Calculated properties

With r2SCAN+U, we obtain for Cu3Ga2VO6 [C2/m] a cell volume (24 atoms) of 267.1 Å³. With MACE-MPA-0 (machine-learned potential), we obtain for Lu2S [#129] a cell volume (6 atoms) of 140.8 Å³.